First-principles data

Within DFT-HSE06, SrLaYSe4 (I2_12_12_1, No. 24) is found to have a total moment μ_tot of 0.00 μB per formula unit.

Within PBEsol+U, Li2CrInO4 (C2/m, No. 12) is found to have a total moment μ_tot of 0.00 μB per formula unit.

Within r²SCAN+rVV10, SnTeO4 (C2, No. 5) is found to have a total moment μ_tot of 0.00 μB per formula unit.

ThOS (P4/nmm) was studied in r²SCAN+rVV10, where its total moment μ_tot equals 0.00 μB per formula unit.

Within DFT-r2SCAN, Y3PdAl3 (C2/m, No. 12) is found to have a total moment μ_tot of 0.65 μB per formula unit.

Within BEEF-vdW, Ru5Sn2Si (I4/mmm, No. 139) is found to have a total moment μ_tot of 0.00 μB per formula unit.

Ca2ScO3 (Immm, No. 71) was studied in DFT-r2SCAN, where its total moment μ_tot equals 0.00 μB per formula unit.

YCoSn (Pnma, No. 62) was studied in DFT-r2SCAN, where its total moment μ_tot equals 0.00 μB per formula unit.

MnSi2Bi (C2/m) was studied in r²SCAN+rVV10, where its total moment μ_tot equals 0.00 μB per formula unit.

GeSeS (P-1, No. 2) was studied in r²SCAN+rVV10, where its total moment μ_tot equals 0.00 μB per formula unit.

Hf3VRh4 (I4/mmm) was studied in DFT-HSE06 (remark: another spin order may be lower), where its total moment μ_tot equals 2.89 μB per formula unit.

Within DFT-r2SCAN, Cu3Au-type MgPt3 is found to have a total moment μ_tot of 0.00 μB per formula unit.